Gd3 In5 O12 [Ia-3d] by PBEsol -> cell volume (Z = 8) 2219 Å³, volume per atom 13.87 Å³
H4 I3 N1 Sn1 [R3] by sX-LDA -> cell volume (hexagonal axes, Z = 3) 678.5 Å³, volume per atom 25.13 Å³
ordered Ge1.5Si1.5N4 [Pm] by MACE-MPA-0+D3(BJ) (machine-learned potential) -> unit cell volume 159.7 Å³, number of atoms in the cell 14
Sc5NO5 [C2/m] by SevenNet-0 (machine-learned potential) -> unit cell volume 261.6 Å³, number of atoms in the cell 22, volume per atom 11.89 Å³
In1 K1 Te2 [I4/mcm] by PBE -> volume of the unit cell 579.9 Å³, number of formula units Z 4
As2 Zn1 [P-3m1] by MACE-MPA-0 (machine-learned potential) -> volume of the conventional unit cell (3 atoms) 59.15 Å³, volume per atom 19.72 Å³
CdHgSe2 [I-42d] by WC -> volume of the conventional unit cell 462.1 Å³, number of formula units Z 4, volume per atom 28.88 Å³
Al1 Ru2 Ti1 [P4/mmm] by PBEsol -> unit cell volume (Z = 1) 55.25 Å³